First-principles data

| Crystal | Symmetry | Case | Functional | Result |
|---|---|---|---|---|
| Rh$_4$Zn$_5$Ge | C2/m | - | DFT-r2SCAN | unscreened free-electron (Drude) plasma energy 4.73 eV; smallest eigenvalue of the unscreened plasma frequency tensor 3.48 eV; lowest plasmon energy 16.05 eV; −ε$_1$/ε$_2$ at 633 nm 0.09; total solar absorptance of an opaque surface 42 %; luminous transmittance of a 10 nm thick film 27 % |
| cubic yttrium(III) oxide | Ia-3 | N–N complex (N$_\text{O}$–N$_\text{O}$) | DFT-HSE06 | association energy (N$_\text{O}^{+}$ + N$_\text{O}^{2+}$ -> (N$_\text{O}$–N$_\text{O}$)$^{3+}$, positive if bound) 4.20 eV; association energy (N$_\text{O}^{0}$ + N$_\text{O}^{2+}$ -> (N$_\text{O}$–N$_\text{O}$)$^{2+}$, positive if bound) 4.05 eV; association energy (N$_\text{O}^{0}$ + N$_\text{O}^{+}$ -> (N$_\text{O}$–N$_\text{O}$)$^{+}$, positive if bound) 3.07 eV; association energy (N$_\text{O}^{-}$ + N$_\text{O}^{-}$ -> (N$_\text{O}$–N$_\text{O}$)$^{2-}$, positive if bound) -0.29 eV |